Computed values

Ce(AsO$_4$)F (No. 62) by r²SCAN shifted to the HSE06 gap → onset of direct absorption at 1 per μm 3.32 eV, computed onset above band gap 0.06 eV, onset of direct absorption at 10 per μm 3.49 eV, direct absorption at 589 nm 0.00 per μm, efficiency of an ideal solar cell 0.5 μm thick by direct absorption 2.1 %
KC$_2$N$_3$ (No. 14) by r²SCAN shifted to the HSE06 gap → onset of direct absorption at 1 per μm 5.09 eV, computed onset above band gap 0.08 eV, onset of direct absorption at 10 per μm 5.12 eV, direct absorption at 589 nm 0.00 per μm, efficiency of an ideal solar cell 0.5 μm thick by direct absorption 0.0 %
ivsite (Na$_3$(HSO$_4$)(SO$_4$)) by r²SCAN shifted to the HSE06 gap → onset of direct absorption at 1 per μm 8.71 eV, computed onset above band gap 1.53 eV, onset of direct absorption at 10 per μm 9.53 eV, direct absorption at 589 nm 0.00 per μm, efficiency of an ideal solar cell 0.5 μm thick by direct absorption 0.0 %
Sc3OCl7 (P3m1) by r²SCAN+rVV10 shifted to the HSE06 gap → onset of direct absorption at 1 per μm 5.07 eV, computed onset above band gap 0.11 eV, onset of direct absorption at 10 per μm 5.69 eV, direct absorption at 589 nm 0.00 per μm, efficiency of an ideal solar cell 0.5 μm thick by direct absorption 0.0 %
Sr$_2$Al$_3$O$_6$F (No. 2) by r²SCAN shifted to the HSE06 gap → onset of direct absorption at 1 per μm 6.74 eV, computed onset above band gap 0.54 eV, onset of direct absorption at 10 per μm 7.36 eV, direct absorption at 589 nm 0.00 per μm, efficiency of an ideal solar cell 0.5 μm thick by direct absorption 0.0 %
NaBiMgBr6 (P-31c) by r²SCAN shifted to the HSE06 gap+SOC → onset of direct absorption at 1 per μm 3.37 eV, computed onset above band gap 0.09 eV, onset of direct absorption at 10 per μm 3.37 eV, direct absorption at 589 nm 0.00 per μm, efficiency of an ideal solar cell 0.5 μm thick by direct absorption 1.8 %
Na$_3$SnSi$_3$O$_9$F (No. 12) by r²SCAN shifted to the HSE06 gap → onset of direct absorption at 1 per μm 6.68 eV, computed onset above band gap 0.70 eV, onset of direct absorption at 10 per μm 7.32 eV, direct absorption at 589 nm 0.00 per μm, efficiency of an ideal solar cell 0.5 μm thick by direct absorption 0.0 %
calcium-ferrite-type CaGa$_2$O$_4$ by r²SCAN shifted to the HSE06 gap → onset of direct absorption at 1 per μm 5.25 eV, computed onset above band gap 0.17 eV, onset of direct absorption at 10 per μm 6.03 eV, direct absorption at 589 nm 0.00 per μm, efficiency of an ideal solar cell 0.5 μm thick by direct absorption 0.0 %
Mg2MnBr6 (P-31m) by r²SCAN+U+rVV10 shifted to the HSE06 gap → onset of direct absorption at 1 per μm 5.22 eV, computed onset above band gap 0.21 eV, onset of direct absorption at 10 per μm 5.75 eV, direct absorption at 589 nm 0.00 per μm, efficiency of an ideal solar cell 0.5 μm thick by direct absorption 0.0 %
RaSrI$_4$ (radium strontium iodide) (No. 166) by r²SCAN+rVV10 shifted to the HSE06 gap → onset of direct absorption at 1 per μm 4.95 eV, computed onset above band gap 0.63 eV, onset of direct absorption at 10 per μm 5.25 eV, direct absorption at 589 nm 0.00 per μm, efficiency of an ideal solar cell 0.5 μm thick by direct absorption 0.0 %
CsRb$_2$Np$_3$O$_{12}$ (cesium rubidium neptunium oxide) (No. 166) by r²SCAN shifted to the HSE06 gap → onset of direct absorption at 1 per μm 3.27 eV, computed onset above band gap 0.46 eV, onset of direct absorption at 10 per μm 3.32 eV, direct absorption at 589 nm 0.00 per μm, efficiency of an ideal solar cell 0.5 μm thick by direct absorption 3.3 %
Tutton salt Tl$_2$Mn(SO$_4$)$_2$·6H$_2$O by r²SCAN+U+rVV10 shifted to the HSE06 gap → onset of direct absorption at 1 per μm 5.45 eV, computed onset above band gap 0.51 eV, onset of direct absorption at 10 per μm 6.78 eV, direct absorption at 589 nm 0.00 per μm, efficiency of an ideal solar cell 0.5 μm thick by direct absorption 0.0 %
C$_{20}$H$_{22}$CuN$_4$O$_8$ (No. 2) by r²SCAN+rVV10 shifted to the HSE06 gap → onset of direct absorption at 1 per μm 4.45 eV, computed onset above band gap 1.14 eV, onset of direct absorption at 10 per μm 4.74 eV, direct absorption at 589 nm 0.00 per μm, efficiency of an ideal solar cell 0.5 μm thick by direct absorption 0.1 %
C$_{18}$H$_{14}$F$_4$I$_2$N$_2$S$_2$ (No. 2) by r²SCAN+rVV10 shifted to the HSE06 gap → onset of direct absorption at 1 per μm 4.47 eV, computed onset above band gap 0.05 eV, onset of direct absorption at 10 per μm 4.61 eV, direct absorption at 589 nm 0.00 per μm, efficiency of an ideal solar cell 0.5 μm thick by direct absorption 0.0 %
Rb2In2B2P4O16(OH)2 (P-1) by r²SCAN shifted to the HSE06 gap → onset of direct absorption at 1 per μm 6.92 eV, computed onset above band gap 0.65 eV, onset of direct absorption at 10 per μm 7.62 eV, direct absorption at 589 nm 0.00 per μm, efficiency of an ideal solar cell 0.5 μm thick by direct absorption 0.0 %
CsGaSe$_3$ (cesium gallium selenide) (No. 14) by r²SCAN+rVV10 shifted to the HSE06 gap → onset of direct absorption at 1 per μm 3.01 eV, computed onset above band gap 0.28 eV, onset of direct absorption at 10 per μm 3.34 eV, direct absorption at 589 nm 0.00 per μm, efficiency of an ideal solar cell 0.5 μm thick by direct absorption 4.4 %
KHICl (No. 6) by r²SCAN+rVV10 shifted to the HSE06 gap → onset of direct absorption at 1 per μm 5.15 eV, computed onset above band gap 0.16 eV, onset of direct absorption at 10 per μm 5.84 eV, direct absorption at 589 nm 0.00 per μm, efficiency of an ideal solar cell 0.5 μm thick by direct absorption 0.0 %
C$_6$H$_5$Cl$_3$KNO$_5$Ru (No. 2) by r²SCAN+rVV10 shifted to the HSE06 gap → onset of direct absorption at 1 per μm 3.25 eV, computed onset above band gap 0.03 eV, onset of direct absorption at 10 per μm 3.32 eV, direct absorption at 589 nm 0.00 per μm, efficiency of an ideal solar cell 0.5 μm thick by direct absorption 2.4 %
CsK$_2$ReO$_4$ (cesium potassium rhenium oxide) (No. 82) by r²SCAN shifted to the HSE06 gap → onset of direct absorption at 1 per μm 3.43 eV, computed onset above band gap 0.07 eV, onset of direct absorption at 10 per μm 4.72 eV, direct absorption at 589 nm 0.00 per μm, efficiency of an ideal solar cell 0.5 μm thick by direct absorption 1.5 %
RbScSiO$_4$ (No. 11) by r²SCAN shifted to the HSE06 gap → onset of direct absorption at 1 per μm 6.22 eV, computed onset above band gap 0.07 eV, onset of direct absorption at 10 per μm 6.79 eV, direct absorption at 589 nm 0.00 per μm, efficiency of an ideal solar cell 0.5 μm thick by direct absorption 0.0 %
RbNa(SH)$_2$ (No. 87) by r²SCAN shifted to the HSE06 gap → onset of direct absorption at 1 per μm 4.77 eV, computed onset above band gap 0.32 eV, onset of direct absorption at 10 per μm 5.40 eV, direct absorption at 589 nm 0.00 per μm, efficiency of an ideal solar cell 0.5 μm thick by direct absorption 0.0 %
Na$_2$SrZrCl$_8$ (sodium strontium zirconium chloride) (No. 10) by r²SCAN+rVV10 shifted to the HSE06 gap → onset of direct absorption at 1 per μm 4.29 eV, computed onset above band gap 0.36 eV, onset of direct absorption at 10 per μm 4.87 eV, direct absorption at 589 nm 0.00 per μm, efficiency of an ideal solar cell 0.5 μm thick by direct absorption 0.0 %
C$_6$H$_4$F$_3$N (No. 19) by r²SCAN+rVV10 shifted to the HSE06 gap → onset of direct absorption at 1 per μm 4.75 eV, computed onset above band gap 0.07 eV, onset of direct absorption at 10 per μm 4.91 eV, direct absorption at 589 nm 0.00 per μm, efficiency of an ideal solar cell 0.5 μm thick by direct absorption 0.0 %
CsCu2Cl3 (Cmcm) by r²SCAN+rVV10 shifted to the HSE06 gap → onset of direct absorption at 1 per μm 3.95 eV, computed onset above band gap 0.25 eV, onset of direct absorption at 10 per μm 5.61 eV, direct absorption at 589 nm 0.00 per μm, efficiency of an ideal solar cell 0.5 μm thick by direct absorption 0.2 %
C$_8$H$_{16}$CuN$_2$O$_5$ (No. 59) by r²SCAN+rVV10 shifted to the HSE06 gap → onset of direct absorption at 1 per μm 3.55 eV, computed onset above band gap 0.05 eV, onset of direct absorption at 10 per μm 3.58 eV, direct absorption at 589 nm 0.00 per μm, efficiency of an ideal solar cell 0.5 μm thick by direct absorption 0.6 %